Calculations on triclinic Cu2Cd3(AsO4)4 (No. 1) with r2SCAN+U yield a magnetic moment of 0.00 μB/formula unit.
With DFT (PBEsol), we obtain for orthorhombic Co8Fe3Ru3Ni2 (No. 42) (remark: another spin order may be lower) a magnetic moment of 13.39 μB/formula unit.
Calculations on hexagonal RbCuGe2Te3 (No. 176) with r2SCAN+rVV10 yield a magnetic moment of 0.00 μB/formula unit.
With r2SCAN meta-GGA, we obtain for cubic ScHfOs2 (No. 225) a magnetic moment of 0.00 μB/formula unit.
With r2SCAN+U, we obtain for orthorhombic nickel orthoarsenate (remark: the magnetic order is undecided) a magnetic moment of 2.00 μB/formula unit.
With r2SCAN+rVV10, we obtain for K4OBr2 (I4/mmm) a magnetic moment of 0.00 μB/formula unit.
With r2SCAN meta-GGA, we obtain for tetragonal Y2VO4(AsO4) (No. 119) a magnetic moment of 0.00 μB/formula unit.
With r2SCAN meta-GGA, we obtain for tetragonal Sr2La2PtZnPb2 (No. 115) a magnetic moment of 0.00 μB/formula unit.
With r2SCAN+rVV10, we obtain for monoclinic C10H24N2NiO6 (No. 5) a magnetic moment of 2.00 μB/formula unit.
Calculations on tetragonal Zn2GeS4 (No. 82) with DFT (PBE) yield a magnetic moment of 0.00 μB/formula unit.
Calculations on ScTiSb (P4/nmm) with r2SCAN+rVV10 yield a magnetic moment of 0.00 μB/formula unit.
Calculations on rhombohedral Fe6IrGa (No. 166) with WC yield a magnetic moment of 15.25 μB/formula unit.
Calculations on tetragonal Co2TiAl (No. 123) with LDA (VWN) yield a magnetic moment of 0.00 μB/formula unit.
With HSEsol, we obtain for KLuI4 (P2/c) a magnetic moment of 0.00 μB/formula unit.
Calculations on trigonal MgAl2Se4 (No. 156) with r2SCAN meta-GGA yield a magnetic moment of 0.00 μB/formula unit.
Calculations on monoclinic strontium molybdate(IV) (No. 12) with r2SCAN+U yield a magnetic moment of 0.00 μB/formula unit.
Calculations on Na2Li2IrO4 (C2/m) with optB88-vdW yield a magnetic moment of 0.83 μB/formula unit.
With DFT-LDA, we obtain for LiMnAs (P4/nmm) (remark: not the ground state) a magnetic moment of 2.60 μB/formula unit.
Calculations on rhombohedral Ni3CdBiS2 (No. 166) with r2SCAN meta-GGA yield a magnetic moment of 0.00 μB/formula unit.
Calculations on trigonal MoPtTe4 (No. 164) with rVV10 yield a magnetic moment of 0.16 μB/formula unit.
Calculations on monoclinic Ba2MnV2O9 (No. 4) with PBE+U (remark: another spin order may be lower) yield a magnetic moment of 3.00 μB/formula unit.
With rev-vdW-DF2, we obtain for Co3Al2Ge (Cmmm) (remark: another spin order may be lower) a magnetic moment of 1.33 μB/formula unit.
With r2SCAN meta-GGA, we obtain for trigonal BaGdO6I (No. 149) (remark: another spin order may be lower) a magnetic moment of 7.00 μB/formula unit.
Calculations on Fe3C (Pnma) with revPBE yield a magnetic moment of 5.51 μB/formula unit.